First-principles data

Calculations on α-TiPt with DFT (r2SCAN) yield a lowest zone-centre optic mode frequency (negative when imaginary) of 70.41 cm^-1.

Calculations on ScPt2Ga (space group P4/mmm) with PET-OMAD-S (machine-learned potential) yield a lowest zone-centre optic mode frequency (negative when imaginary) of 81.75 cm^-1.